Computed values

When the (100) surface plane of Cs₂TlBr₅ in #62 (outermost layer half a plane of Cs, subsurface Cs, 3 Br, 3 Br, half a plane of Cs and Tl) is calculated with r2SCAN+rVV10, the surface energy is 0.2 J/m2.
When the (110) surface plane of Y₃Pd₂Al in #123 (d_slab = 7.3 Å) is calculated with DFT (r2SCAN), the surface energy is 1.1 J/m2.
We ran DFT (r2SCAN) on the (001) surface plane of Y₃FeNi in #12 and found that its surface energy is 0.8 J/m2.
We ran DFT (r2SCAN) on the (0001) surface plane of HoHg₃ in #194 and found that its surface energy is 0.7 J/m2.
When the (0001) surface plane of Ca₂IrZn₆ in #164 (d_slab = 11.9 Å) is calculated with PET-OMat-S (machine-learned potential), the surface energy is 0.7 J/m2.
When the (100) surface plane of K₂SnBi in #57 is calculated with DFT (r2SCAN), the surface energy is 0.3 J/m2.
We ran r2SCAN+D4 on the (112̄0) surface plane of BaCdOPo in #186 (d_slab = 6.7 Å) (remark: doubtful: it includes the strain energy of another functional's geometry) and found that its surface energy is 0.4 J/m2.
When the (110) surface plane of Nb is calculated with DFT (r2SCAN), the surface energy is 2.2 J/m2. Measurements on Nb (Im-3m) find a mean surface energy of 2.21 J/m² (at melting point, in vacuum, zero creep).
When the (101̄0) surface plane of La₂Sc in #155 (d_slab = 7.1 Å) is calculated with r2SCAN+SOC (remark: doubtful: it includes the strain energy of another functional's geometry), the surface energy is 0.9 J/m2.
When the (100) surface of Hf8Al in I4/mmm (9.4 Å film) is calculated with DFT-PBEsol, the surface energy is 2.1 J/m2.
When the (110) surface plane of Fe₂CoPt₂Ni in #99 (d_slab = 7.5 Å) is calculated with hybrid DFT (HSE06) (remark: doubtful: it includes the strain energy of another functional's geometry), the surface energy is 1.9 J/m2.
When the (011̄8) surface plane of Th₃ZrC₄ in #166 is calculated with DFT (r2SCAN), the surface energy is 0.9 J/m2.
When the (100) surface of Zr2Co2Zn in P4/mbm is calculated with DFT (r2SCAN), the surface energy is 1.8 J/m2.
We ran DFT (r2SCAN) on the (101̄0) surface plane of YMnCo₄ in #187 and found that its surface energy is 1.9 J/m2.
When the (101̄2) surface plane of Pt₁₇SiO₃₆ in #164 is calculated with r2SCAN+rVV10 (remark: may be polar), the surface energy is 1.2 J/m2.
We ran DFT (r2SCAN) on the (10-2) surface of K6Si2O7 in P21/c and found that its surface energy is 0.4 J/m2.